First-principles data

Formula & Space group & System & Functional & Result \\
\hline
BaFe2(SeO3)4 & P2/c & at 600 K & r2SCAN+U & phonon thermal conductivity (κ$_{ph}$) 0.96 W/mK; monoisotopic lattice thermal conductivity 0.96 W/mK; lattice thermal conductivity at a grain size of 100 nm 0.92 W/mK; lattice thermal diffusivity 0.37 mm²/s; C$_V$/V 2.57 MJ/(m³ K); C$_v$-weighted anharmonic phonon linewidth as % of frequency 7.5 \\
AlTiY & I4/mmm & - & DFT (r2SCAN) & modulus of elasticity in shear 35 GPa; Young's modulus E 91 GPa \\